Computed values

Within optB86b-vdW, NaAs4O6Br in P6/mmm is found to have a cell volume of 209.4 Å³, a number of atoms in the cell of 12 and a volume per atom of 17.45 Å³.